First-principles data

Calculations on Ca2Ni3Sn5 in Cmc21 with r²SCAN yield a Ca 3d contribution to N(EF) in states per eV per Ca atom of 0.20, a Ni 3d contribution to N(EF) in states per eV per Ni atom of 0.29, a Sn 5s contribution to N(EF) in states per eV per Sn atom of 0.040 and a Sn 5p contribution to N(EF) in states per eV per Sn atom of 0.24.

With r²SCAN, we obtain for Mn3S4 in Fd-3m, No. 227 a Mn 3d contribution to N(EF) in states per eV per Mn atom of 0.44 and a S 3p contribution to N(EF) in states per eV per S atom of 0.50.

Calculations on Mn2Ni3Al in P-3m1 with r²SCAN yield a Mn 3d contribution to N(EF) in states per eV per Mn atom of 0.22, a Ni 3d contribution to N(EF) in states per eV per Ni atom of 0.96 and an Al 3p contribution to N(EF) in states per eV per Al atom of 0.40.

With r²SCAN, we obtain for Ba2Ga7Pt12 in P-6, No. 174 a Ba 5d contribution to N(EF) in states per eV per Ba atom of 0.36, a Pt 5d contribution to N(EF) in states per eV per Pt atom of 0.30, a Ga 4s contribution to N(EF) in states per eV per Ga atom of 0.099 and a Ga 4p contribution to N(EF) in states per eV per Ga atom of 0.32.

With r²SCAN+rVV10, we obtain for P2ScSe6 in R3, No. 146 a Sc 3d contribution to N(EF) in states per eV per Sc atom of 0.31, a P 3p contribution to N(EF) in states per eV per P atom of 0.051 and a Se 4p contribution to N(EF) in states per eV per Se atom of 0.86.

With r²SCAN, we obtain for KTl in P6_3/mmc, No. 194 a Tl 6s contribution to N(EF) in states per eV per Tl atom of 0.001 and a Tl 6p contribution to N(EF) in states per eV per Tl atom of 0.28.

Calculations on In7Sn in Fm-3m, No. 225 with r²SCAN yield an In 5s contribution to N(EF) in states per eV per In atom of 0.15, an In 5p contribution to N(EF) in states per eV per In atom of 0.28, a Sn 5s contribution to N(EF) in states per eV per Sn atom of 0.091 and a Sn 5p contribution to N(EF) in states per eV per Sn atom of 0.46.

With r²SCAN, we obtain for CoMgPr4 in F-43m, No. 216 a Pr 5d contribution to N(EF) in states per eV per Pr atom of 0.85 and a Co 3d contribution to N(EF) in states per eV per Co atom of 0.49.

Calculations on SmRu2Ge2 in I4/mmm with r²SCAN yield a Sm 5d contribution to N(EF) in states per eV per Sm atom of 0.52, a Ru 4d contribution to N(EF) in states per eV per Ru atom of 0.54, a Ge 4s contribution to N(EF) in states per eV per Ge atom of 0.027 and a Ge 4p contribution to N(EF) in states per eV per Ge atom of 0.16.

With r²SCAN, we obtain for Ir4Mo5Ni in P4/mmm, No. 123 a Mo 4d contribution to N(EF) in states per eV per Mo atom of 0.65, a Ni 3d contribution to N(EF) in states per eV per Ni atom of 0.83 and an Ir 5d contribution to N(EF) in states per eV per Ir atom of 0.37.

Calculations on CoPtRuO6 in P-31c with r²SCAN+U yield a Co 3d contribution to N(EF) in states per eV per Co atom of 0.31, a Pt 5d contribution to N(EF) in states per eV per Pt atom of 0.76, a Ru 4d contribution to N(EF) in states per eV per Ru atom of 0.57 and an O 2p contribution to N(EF) in states per eV per O atom of 0.44.

With r²SCAN, we obtain for Ca2P2Pd in C2/m, No. 12 a Ca 3d contribution to N(EF) in states per eV per Ca atom of 0.23, a Pd 4d contribution to N(EF) in states per eV per Pd atom of 0.055 and a P 3p contribution to N(EF) in states per eV per P atom of 0.13.